DFT results

r2SCAN+U predicts that CeAl(BO3)2 (No. 148) has an electron density-of-states effective mass of 3.5 m0, a CB effective density of states at 300 K of 1.6e+20 per cm³, an energy of the next same-spin conduction band above the lowest conduction band of 0.12 eV, an absolute energy difference between the majority- and minority-spin conduction band edges of 0.69 eV, a density of states effective mass of holes of 24 m0 and a 300 K effective density of valence-band states N_V of 3e+21 per cm³.
r2SCAN gives a film of Ca on 3C-SiC(110) an interface energy of 1.02 J/m².
r2SCAN predicts that Zr3Co2Si7 (No. 10) has an average Bader charge of Zr of 1.56 e, an average Bader charge of Co of -1.44 e and an average Bader charge of Si of -0.26 e.
r2SCAN predicts that CaPtZn2 (Pnma) has a wavelength of the reflectance dip of 490 nm and a reflectance at the dip of 46 %.